According to r2SCAN+rVV10, Pb2Cu3O2(NO3)2(SeO3)2 (Cmc21) has an effective mass of holes within the layers of 8.8 mₑ, a valence-band density-of-states effective mass of 7.6 mₑ, a N_v at room temperature of 5.3e+20 cm^-3, a splitting between the top valence band and the next same-spin band of 0.00 eV and an energy separation between the spin-up and spin-down valence-band maxima of 0.60 eV.